First-principles data

1. Cs$_4$S$_{14}$Ti$_3$ (space group C2/c, #15): r²SCAN+rVV10 nearest neighbours (S–S) 2.07 Å, nearest neighbours (Ti–S) 2.28 Å, nearest neighbours (Cs–S) 3.38 Å